DFT results

| Compound | Symmetry | Functional | Remark | Result |
|---|---|---|---|---|
| Rb2B2Se7 | C2/c | r²SCAN+rVV10 | - | cell volume (Z = 4) 1209 Å³ |
| NaMn7O12 | Im-3 | PBE+U | - | conventional cell volume (40 atoms) 410.8 Å³ |
| GaPSe2S2 | P222 | optB86b-vdW | - | conventional cell volume (12 atoms) 317.8 Å³ |
| K2Fe3As4 | Ibam | DFT (r2SCAN) | - | volume of the unit cell 843.1 Å³; number of atoms in the cell 36; volume per atom 23.42 Å³ |
| CoPtAl2 | P2_1 | DFT (r2SCAN) | - | cell volume (8 atoms) 107.7 Å³; volume per atom 13.46 Å³ |
| MgYPd2 | P4/mmm | DFT (LDA) | - | conventional cell volume 70.85 Å³; number of formula units Z 1 |
| MnPbSTe | R3m | DFT (PBEsol) | not the ground state | cell volume V (hexagonal axes, 12 atoms) 290.0 Å³ |
| Ti6ZnSn | P4/mmm | DFT (PBEsol) | - | conventional cell volume 262.6 Å³; number of formula units Z 2 |